Formula & Symmetry & Theory & Result \\
\hline
SnRb2TeS2 & C2/m & r2SCAN+rVV10 & distance to the convex hull 5 meV atom⁻¹; cohesive energy Ec 3.32 eV/atom; mass density 3.77 g/cm3; formation energy E_f calculated with spin–orbit coupling (SOC) -1.020 eV/atom \\
In3Ag2NiY3 & P-62m & DFT (r2SCAN) & EFG tensor eigenvalue Vzz for Y -1.85 ×10²¹ V/m²; EFG asymmetry parameter η at the Y site 0.42; EFG tensor eigenvalue Vzz for Ni 2.83 ×10²¹ V/m²; EFG asymmetry parameter η at the Ni site 0.00; magnitude of the Ni quadrupole coupling constant 11.1 MHz; highest ν_NQR(Ni) 5.54 MHz \\